Calculations on yttrium silver silicide (YAg2Si2) (I4/mmm) with r2SCAN yield a ρa(300 K) of 12 μΩ-cm and a resistivity parallel to c at room temperature of 12 μΩ-cm. Calculations on o-MAX ScMo2AlC2 with r2SCAN yield a ρa(300 K) of 77 μΩ-cm and a resistivity parallel to c at room temperature of 97 μΩ-cm. With PBEsol, we obtain for thallium europium sulfide (TlEuS2) (R-3m) a ρa(300 K) of 61 μΩ-cm and a resistivity parallel to c at room temperature of 2700 μΩ-cm. Calculations on scandium zirconium tin carbide (ScZrSnC) (P6_3mc) with r2SCAN yield a ρa(300 K) of 12 μΩ-cm and a resistivity parallel to c at room temperature of 200 μΩ-cm.